Compound, Space group, Case, Method, Remark, Effective mass of electrons [m_e]
monoclinic Tl2PbThS4, "P2/m, monoclinic", -, r2SCAN+rVV10, -, 0.40
CuCo4GaSe8, F-43m, -, r²SCAN, -, 0.73
LuPS4, P-1, -, r2SCAN+rVV10, -, 0.88
monoclinic SrCaMgSi2O7, "P21, monoclinic", -, r²SCAN, -, 0.48
triclinic Cd2GeSiAs3P, "P1, triclinic", -, r²SCAN, -, 0.07
rhombohedral FeAl(BO3)2, "R-3, rhombohedral", -, r2SCAN+U, -, 30.00
rhombohedral NiMn2V3(PO4)6, "R3, rhombohedral", -, r2SCAN+U, -, 28.00
FrH2Cl3, C2/c, -, r2SCAN+rVV10, -, 0.38
trigonal Ba3Fe2HfO8, "P-3m1, trigonal", -, r2SCAN+U, -, 7.30
rhombohedral Zn2GaAl3O8, "R-3m, rhombohedral", -, r2SCAN+D4, -, 0.34
triclinic C12H8Cl2N2O4S, "P-1, triclinic", -, r2SCAN+rVV10, -, 18.00
Al2BNP2, Cm, -, HSE, -, 0.31
orthorhombic silver tricyanomethanide (AgC4N3), "Ima2, orthorhombic", -, MS1, doubtful, 3.63
rhombohedral Li2ZnSnF6, "R3, rhombohedral", -, r²SCAN, -, 0.80
monoclinic InGaAl2P3Sb, "Cm, monoclinic", -, r2SCAN+D3(BJ)-ATM, -, 0.28
monoclinic K2Nd2PaSe6, "C2/m, monoclinic", -, r2SCAN+rVV10, -, 1.40
rhombohedral Rb2CaP2O6, "R-3m, rhombohedral", -, r²SCAN, -, 0.56
hexagonal tin carbide (SnC), "P63mc, hexagonal", -1.6% uniaxial strain along [11-20], optB88-vdW, -, 0.11
monoclinic Ca5N2S2, "C2/m, monoclinic", -, r²SCAN, -, 0.41
monoclinic YHTeSe, "Pm, monoclinic", -, r2SCAN+D3(BJ), -, 0.75
trigonal BaEu(OH)2Cl2, "P3m1, trigonal", -, r²SCAN, -, 0.44
monoclinic CsTcHCl6, "Cm, monoclinic", -, r2SCAN+rVV10, -, 25.00
rhombohedral SrTl2Po2, "R-3m, rhombohedral", -, r2SCAN+rVV10, -, 0.32
monoclinic SrCF, "C2/m, monoclinic", -, r²SCAN, -, 0.88
monoclinic BaAgTaSe4, "P21/m, monoclinic", -, r2SCAN+rVV10, -, 3.00
K3BO3, P63/m, -, LDA, -, 0.84
triclinic KNi(SeO4)2, "P-1, triclinic", -, r2SCAN+U, -, 27.00
monoclinic K2TiBr4I2, "C2/m, monoclinic", at 3 GPa, r²SCAN, doubtful, 1.46
rhombohedral Fr4BeBi2, "R-3m, rhombohedral", -, r2SCAN+rVV10, -, 0.21
tetragonal ZrGeMoO6, "P42nm, tetragonal", -, r2SCAN+U, -, 6.60
orthorhombic InGa3As2Sb2, "Amm2, orthorhombic", -, HSE, doubtful: the gap is so narrow that the bands may be inverted, 0.03
luzonite-type InGa3P4, -, -, r²SCAN, -, 0.18